Computed values

[r²SCAN+rVV10] C10H5F5Fe (No. 11): electron occupation of the 2p subshell per fluorine atom = 5.2, occupied F 2p band center relative to the valence band maximum = -7.07 eV
[r²SCAN+rVV10] Tl3Sc3PaS8 (R-3m): u_rms of Tl along c at 298 K = 0.156 Å, rms displacement of Tl perpendicular to c at 298 K = 0.160 Å, u_rms of Sc along c at 298 K = 0.110 Å, rms displacement of Sc perpendicular to c at 298 K = 0.087 Å, u_rms of Pa along c at 298 K = 0.120 Å, rms displacement of Pa perpendicular to c at 298 K = 0.079 Å
[r2SCAN] Nb3V2Rh (No. 65): perceptual lightness L* = 82, color coordinate a* = 1, CIELAB b* (+ yellow, − blue) = 3, chroma C* = 3
[r2SCAN] MoPtCu (No. 187): product of resistivity and electron mean free path in the ab plane = 17.16 10⁻¹⁶ Ω m², ρλ along the c-axis = 8.147 10⁻¹⁶ Ω m²
[r²SCAN with HSE06 band edges] Ag4CdSi2S7 (No. 9), P substitutional on Si, site 4a at 0.14 0.19 0.72, in the growth that favours it most: E_f(q = +1, EF = E_VBM) = -0.45 eV, E_f(q = 0, EF = E_VBM) = 0.96 eV, E_f(q = -1, EF = E_VBM) = 2.38 eV
[r2SCAN] LaY2InC (No. 123) (remark: metallic, and in good metals electrons carry most of the heat): K/μ = 1.30, longitudinal elastic wave velocity (vl) = 5.04 km/s, shear sound velocity = 3.11 km/s, average acoustic velocity = 3.43 km/s, Debye temperature = 346 K, theoretical minimum κL = 0.72 W m⁻¹ K⁻¹
[r2SCAN] Y2ScInN4 (No. 69) (remark: doubtful): hole effective mass (harmonic mean over directions) = 0.445 mₑ
[revM11] CaBi2ZrO6 (No. 146), at 6 GPa: calculated band gap = 9.21 eV
[revPBE] praseodymium orthoaluminate (PrAlO3) (No. 167): elastic stiffness constant C33 = 364 GPa, elastic stiffness constant C44 = 107 GPa, elastic stiffness constant C66 = 111 GPa
[r2SCAN] CaCuN (No. 63): hole eff. mass (c direction) = 0.50 mₑ, hole eff. mass (a direction) = 1.4 mₑ, effective hole mass parallel to b = 6.1 mₑ
[r2SCAN] In2W3O12 (Pbcn), (010) surface, ending in 4 O over W and 2 W: occupied surface-state energy referenced to the valence band top = 2.56 eV, tensile surface stress τ averaged over in-plane directions = 0.3 N/m
[r²SCAN+rVV10] C8H9F8N4NiSb (No. 129): principal EFG component Vzz at the Ni site = 9.38 ×10²¹ V/m², quadrupole asymmetry parameter for nickel = 0.00, unsigned quadrupole coupling constant (QCC) of Ni = 36.7 MHz, highest zero-field quadrupole resonance frequency of the Ni nuclei = 18.4 MHz, principal EFG component Vzz at the Sb site = -4.15 ×10²¹ V/m², quadrupole asymmetry parameter for antimony = 0.00
[r2SCAN] Zr11VO24 (No. 1): formation energy = -3.63 eV atom⁻¹
[r2SCAN] Mg3Pt4Zn (No. 139): modulus of rigidity (G) = 66.7 GPa, Young's modulus = 174 GPa, Poisson's ratio σ = 0.31, ρ = 12.6 g/cm^3, inverse volume compressibility = 150 GPa, universal anisotropy index A^U = 0.99
[r2SCAN] La2Ni3CuSi4 (No. 115): single-crystal elastic constant C11 = 233 GPa, single-crystal elastic constant C12 = 53.3 GPa, single-crystal elastic constant C13 = 94.7 GPa, single-crystal elastic constant C33 = 191 GPa, single-crystal elastic constant C44 = 91.1 GPa, single-crystal elastic constant C66 = 49.0 GPa
[PBEsol] La2SbTe3 (No. 129) (remark: doubtful): electronic density of states near the Fermi level (within about 0.4 eV) = 0.260 states/eV per atom
[HSE06] CuAlCOCl4(011) (No. 2), outermost layer O (out of OCl), subsurface C, Cl (out of OCl) and Cu, from the bulk band edges: surface EA = 2.10 eV
[HSE06+D3] K3CaHP2O8 (No. 12): net spin moment = 0.00 Bohr magnetons per atom
[PBEsol] Mo2RhCu (No. 47): K0 = 260 GPa
[r²SCAN+rVV10] kaolinite Al2Si2O5(OH)4: modulus of rigidity (G) = 28.7 GPa, Young's modulus = 75.7 GPa, Poisson's ratio σ = 0.32, ρ = 2.65 g/cm^3, inverse volume compressibility = 64.1 GPa, universal anisotropy index A^U = 8.3; vs expt.: shear modulus 19.7 GPa (kaolinite), Young's modulus 51.97 GPa (kaolinite), Poisson's ratio 0.319 (kaolinite), density 2.63 g/cm³ (kaolinite, from specific gravity), bulk modulus 47.9 GPa (kaolinite)
[r2SCAN] SbO(AsO4) (No. 19): single-crystal elastic constant C11 = 157 GPa, single-crystal elastic constant C12 = 40.9 GPa, single-crystal elastic constant C13 = 50.7 GPa, single-crystal elastic constant C22 = 76.4 GPa, single-crystal elastic constant C23 = 53.3 GPa, single-crystal elastic constant C33 = 105 GPa
[r2SCAN] MgAl2SeSTe2 (No. 1): volume per atom = 28.3 A^3/atom
[r2SCAN] Zr4CoAg (No. 124): reflectance (λ = 450 nm) = 52 %, reflectance (λ = 550 nm) = 56 %, reflectance (λ = 633 nm) = 60 %, reflectance (λ = 650 nm) = 61 %
[r²SCAN with HSE06 band edges] CaGa2As2 (R-3m), S on As's site, in the growth that favours it most: E_f(q = +1, EF = E_VBM) = 1.96 eV, E_f(q = 0, EF = E_VBM) = 2.34 eV, E_f(q = -1, EF = E_VBM) = 2.73 eV
[HSE06] BaCo(SO4)2 (No. 2): calculated band gap = 4.99 eV
[r2SCAN] Ba4Cu3SnO9 (No. 223): average second-order on-site IFC of Ba atoms = 116 N/m, average second-order on-site IFC of Cu atoms = 200 N/m, average second-order on-site IFC of Sn atoms = 383 N/m, average second-order on-site IFC of O atoms = 134 N/m
[r2SCAN] Mo2RhB2 (No. 71): Fermi-level density of states = 0.40 per eV per atom
[CAM-B3LYP] LiH2SeI (No. 51), neutral H monovacancy, 40-atom cell (remark: doubtful): calculated maximum bandgap in the neighbourhood of the Fermi energy = 4.270 eV
[r2SCAN] Zn3CdAl4As4O4 (No. 1): hole effective mass (harmonic mean over directions) = 0.661 mₑ, max. Γ phonon freq. (computed cell) = 664.5 cm-1, excess enthalpy over a mechanical mixture of Pca21 ZnAlAsO and Pca21 CdAlAsO = -1.151 meV atom⁻¹
[r²SCAN+rVV10 with HSE06 band edges] Fm-3m Au(111) on Cc Cu2GeS3(010) (remark: this method failed a lab check: a barrier's change between two metals on one substrate): n-type Schottky barrier = 0.547 eV, p-type Schottky barrier = 0.683 eV
[r²SCAN+rVV10] BaCuCrTe3 (No. 11), at 300 K: third-order force as a percentage of the second-order force for classical thermal displacements = 21, four-phonon share of heat-carrying phonon scattering in per cent = 8, percentage of κ_lat carried by phonon coherences = 7
[HSE06] cadmium diarsenide (CdAs2) (No. 98), -4.5% biaxial strain in the (110) plane, other dimensions held: softest optical mode frequency at q = 0 (negative if unstable) = 47.25 cm-1